Simulation summary

| formula | symmetry | method | result |
|---|---|---|---|
| Ca2Au6GeSi | Pmmn | r2SCAN | nearest-neighbour Au–Si distance 2.44 Å; nearest-neighbour Au–Ge distance 2.51 Å; nearest-neighbour Ca–Au distance 3.08 Å |
| Co$_{3}$Si$_{7}$Y | #167 | r2SCAN | nearest-neighbour Co–Si distance 2.30 Å; nearest-neighbour Y–Co distance 2.94 Å |